formula & space group & case & method & remark & result \\
\hline
La$_3$ScO & Pm$\bar{3}$m & - & DFT (LDA) & - & lowest optical-branch frequency at the BZ center (negative for an imaginary mode) 80.89 cm-1 \\
CaGa & Cmcm & - & r²SCAN+rVV10 & - & average volume per atom 25.4 Å^3/atom \\
Na$_3$Ga$_2$RhO$_6$ & C2/m & - & DFT-r2SCAN & - & average electron effective mass 3.40 m_0 \\
amorphous Ta$_{0.67}$Bi$_{0.21}$Al$_{0.06}$W$_{0.06}$O$_{2.26}$ & - & - & r²SCAN with HSE06's shift & a learned potential made the glass & calculated Tauc-plot optical bandgap 4.287 eV; refractive index at a wavelength of 633 nm 2.118 \\
BaO$_3$ & Aea2 & - & vdW-DF3-opt2 & - & average electron effective mass 1.37 m_0 \\
MoGeO$_2$ & R$\bar{3}$m & (11$\bar{2}$0) surface, 5.6 Å film & DFT-r2SCAN & - & surface formation energy 0.94 J/m^2 \\
K4BeP2 & R-3m & S on P's site, in the growth that favours it most & r²SCAN+rVV10 with HSE06 band edges & further charges may be stable & defect formation enthalpy with the Fermi energy at midgap 0.48 eV \\
Zr2Se2BrCl & Pmm2 & - & r²SCAN+rVV10 & - & ΔH$_f$ -1.71 eV atom⁻¹ \\